* trigonal Zn2Pt4La2Sr3 in #164: r²SCAN+rVV10 Sr 4d contribution to N(EF) in states per eV per Sr atom 0.26, La 5d contribution to N(EF) in states per eV per La atom 0.99, La 4f contribution to N(EF) in states per eV per La atom 0.066, Pt 5d contribution to N(EF) in states per eV per Pt atom 0.12, Zn 3d contribution to N(EF) in states per eV per Zn atom 0.006
* monoclinic AuCuNi in #12: r²SCAN Ni 3d contribution to N(EF) in states per eV per Ni atom 0.82, Cu 3d contribution to N(EF) in states per eV per Cu atom 0.11, Au 5d contribution to N(EF) in states per eV per Au atom 0.10
* Ca4Sb3 in I-43d: r²SCAN+rVV10 Ca 3d contribution to N(EF) in states per eV per Ca atom 0.31, Sb 5s contribution to N(EF) in states per eV per Sb atom 0.006, Sb 5p contribution to N(EF) in states per eV per Sb atom 1.25
* CaNi5Zn7 in Imm2: r²SCAN Ca 3d contribution to N(EF) in states per eV per Ca atom 0.32, Ni 3d contribution to N(EF) in states per eV per Ni atom 0.47, Zn 3d contribution to N(EF) in states per eV per Zn atom 0.009
* V2Co2Ir2ZnAl in P-4m2: r²SCAN V 3d contribution to N(EF) in states per eV per V atom 1.46, Co 3d contribution to N(EF) in states per eV per Co atom 0.69, Ir 5d contribution to N(EF) in states per eV per Ir atom 0.35, Zn 3d contribution to N(EF) in states per eV per Zn atom 0.016, Al 3p contribution to N(EF) in states per eV per Al atom 0.24
* Hf3NiP2 in Pnma: r²SCAN Hf 5d contribution to N(EF) in states per eV per Hf atom 0.61, Ni 3d contribution to N(EF) in states per eV per Ni atom 0.40, P 3p contribution to N(EF) in states per eV per P atom 0.079
* V3W3Cr2 in Immm: r²SCAN V 3d contribution to N(EF) in states per eV per V atom 0.64, W 5d contribution to N(EF) in states per eV per W atom 0.29, Cr 3d contribution to N(EF) in states per eV per Cr atom 0.49
* orthorhombic Sn2InAg3 in #63: r²SCAN Ag 4d contribution to N(EF) in states per eV per Ag atom 0.044, In 5s contribution to N(EF) in states per eV per In atom 0.10, In 5p contribution to N(EF) in states per eV per In atom 0.30, Sn 5s contribution to N(EF) in states per eV per Sn atom 0.070, Sn 5p contribution to N(EF) in states per eV per Sn atom 0.36
* monoclinic Au3Cs2H6 in #12: r²SCAN Au 5d contribution to N(EF) in states per eV per Au atom 0.029, H 1s contribution to N(EF) in states per eV per H atom 0.018
* SrAgZn2Al in Imm2: r²SCAN Sr 4d contribution to N(EF) in states per eV per Sr atom 0.82, Ag 4d contribution to N(EF) in states per eV per Ag atom 0.053, Zn 3d contribution to N(EF) in states per eV per Zn atom 0.009, Al 3p contribution to N(EF) in states per eV per Al atom 0.63
* hexagonal PbCuDy in #186: r²SCAN Dy 5d contribution to N(EF) in states per eV per Dy atom 0.22, Cu 3d contribution to N(EF) in states per eV per Cu atom 0.033, Pb 6s contribution to N(EF) in states per eV per Pb atom 0.003, Pb 6p contribution to N(EF) in states per eV per Pb atom 0.072
* SrPt2P in P6222: r²SCAN Sr 4d contribution to N(EF) in states per eV per Sr atom 0.24, Pt 5d contribution to N(EF) in states per eV per Pt atom 0.34, P 3p contribution to N(EF) in states per eV per P atom 0.44
* orthorhombic Ga9Fe2La3 in #71: r²SCAN La 5d contribution to N(EF) in states per eV per La atom 0.62, La 4f contribution to N(EF) in states per eV per La atom 0.077, Fe 3d contribution to N(EF) in states per eV per Fe atom 0.68, Ga 4s contribution to N(EF) in states per eV per Ga atom 0.034, Ga 4p contribution to N(EF) in states per eV per Ga atom 0.20
* AuSb2P in Pmm2: r²SCAN Au 5d contribution to N(EF) in states per eV per Au atom 0.11, Sb 5s contribution to N(EF) in states per eV per Sb atom 0.039, Sb 5p contribution to N(EF) in states per eV per Sb atom 0.34, P 3p contribution to N(EF) in states per eV per P atom 0.14
* hexagonal Al3Sc4 in #191: r²SCAN Sc 3d contribution to N(EF) in states per eV per Sc atom 1.36, Al 3p contribution to N(EF) in states per eV per Al atom 0.40
* La3Au2Zn in Cmmm: r²SCAN La 5d contribution to N(EF) in states per eV per La atom 0.93, La 4f contribution to N(EF) in states per eV per La atom 0.13, Au 5d contribution to N(EF) in states per eV per Au atom 0.081, Zn 3d contribution to N(EF) in states per eV per Zn atom 0.013
* tetragonal GaCo5Ti2B2 in #127: r²SCAN Ti 3d contribution to N(EF) in states per eV per Ti atom 0.66, Co 3d contribution to N(EF) in states per eV per Co atom 0.41, Ga 4s contribution to N(EF) in states per eV per Ga atom 0.018, Ga 4p contribution to N(EF) in states per eV per Ga atom 0.11, B 2p contribution to N(EF) in states per eV per B atom 0.10
* hexagonal Zn3Au2Hf in #191: r²SCAN Hf 5d contribution to N(EF) in states per eV per Hf atom 0.86, Au 5d contribution to N(EF) in states per eV per Au atom 0.079, Zn 3d contribution to N(EF) in states per eV per Zn atom 0.006
* monoclinic VCe2Na3Se6 in #12: r²SCAN+rVV10 Ce 5d contribution to N(EF) in states per eV per Ce atom 0.032, Ce 4f contribution to N(EF) in states per eV per Ce atom 4.93, V 3d contribution to N(EF) in states per eV per V atom 2.54, Se 4p contribution to N(EF) in states per eV per Se atom 0.060
* tetragonal Ir4FeV5 in #123: r²SCAN V 3d contribution to N(EF) in states per eV per V atom 1.19, Fe 3d contribution to N(EF) in states per eV per Fe atom 0.61, Ir 5d contribution to N(EF) in states per eV per Ir atom 0.37
* hexagonal Ru12La2P7 in #174: r²SCAN La 5d contribution to N(EF) in states per eV per La atom 0.34, La 4f contribution to N(EF) in states per eV per La atom 0.073, Ru 4d contribution to N(EF) in states per eV per Ru atom 0.53, P 3p contribution to N(EF) in states per eV per P atom 0.14
* tetragonal Zn4AgPd5 in #123: r²SCAN Pd 4d contribution to N(EF) in states per eV per Pd atom 0.12, Ag 4d contribution to N(EF) in states per eV per Ag atom 0.054, Zn 3d contribution to N(EF) in states per eV per Zn atom 0.006
* tetragonal Pt3PdCa2Si4 in #115: r²SCAN Ca 3d contribution to N(EF) in states per eV per Ca atom 0.36, Pd 4d contribution to N(EF) in states per eV per Pd atom 0.35, Pt 5d contribution to N(EF) in states per eV per Pt atom 0.28, Si 3p contribution to N(EF) in states per eV per Si atom 0.42
* Ca2Pt6Si3 in P-62m: r²SCAN Ca 3d contribution to N(EF) in states per eV per Ca atom 0.20, Pt 5d contribution to N(EF) in states per eV per Pt atom 0.27, Si 3p contribution to N(EF) in states per eV per Si atom 0.34